Crystal, Symmetry, Theory, Result
YTiTaO₆, "P2/m, no. 10", r²SCANh, volume of the unit cell 222.7 Å³; number of atoms in the cell 18; volume per atom 12.37 Å³
NiO, "R3̄m, no. 166", PBEsol, unit cell volume (hexagonal axes) 52.46 Å³; number of formula units Z 3
HfAsI, "P3m1, no. 156", PET-OMAD-S+D3(BJ) (machine-learned potential), volume of the unit cell (Z = 1) 76.47 Å³
RbScTe₂, "R3̄m, no. 166", PET-OMat-S (machine-learned potential), unit cell volume (hexagonal axes) 417.2 Å³; number of formula units Z 3
SrPd₂Ga₃, "Cmcm, no. 63", r²SCAN, unit cell volume (Z = 4) 460.8 Å³
CuGaOS, "P2₁/c, no. 14", r²SCAN, volume of the conventional unit cell 268.5 Å³; number of atoms in the cell 16
Mg₂Hg₂ZnSe₅, "Imm2, no. 44", r²SCAN-L, cell volume V 539.8 Å³; number of formula units Z 2
Ca₂Ni₆As₅, "I4/mmm, no. 139", r²SCAN, unit cell volume (26 atoms) 404.8 Å³; volume per atom 15.57 Å³
TaW₅, "Cmmm, no. 65", SevenNet-l3i5 (machine-learned potential), unit-cell volume (12 atoms) 196.7 Å³
PtIr₅Al₆, "Cmmm, no. 65", PET-OMat-S (machine-learned potential), unit cell volume 333.9 Å³; number of formula units Z 2
Sc2O2S, P63/mmc, r²SCAN, volume of the conventional unit cell (10 atoms) 135.2 Å³
InGa₅BN₇, "R3m, no. 160", PET-OMAD-S (machine-learned potential), conventional cell volume (hexagonal axes) 468.6 Å³; number of atoms in the cell 42
β-HgS, F-43m, PBEsol, unit-cell volume 203.8 Å³; number of atoms in the cell 8
CsRbSe, P4/nmm, r²SCAN+rVV10, conventional cell volume 271.9 Å³; number of atoms in the cell 6
TlOBr, "Pmmn, no. 59", HSE06+D3(BJ), volume of the unit cell 132.9 Å³; number of formula units Z 2
InTi₅Te₈, "C2/m, no. 12", r²SCAN+rVV10, conventional cell volume 732.5 Å³; number of formula units Z 2